First-principles data

When Rb₂NiCl₅ (I4mm) is calculated with r2SCAN+U+rVV10, the m_e* (∥ ab) is 2.2 m0. When Cs2Li2PuO4 (C2/m) is calculated with r2SCAN, the electron effective mass along [010] is 30 m0 and the m_n* at 10° to the bc-plane normal is 34 m0.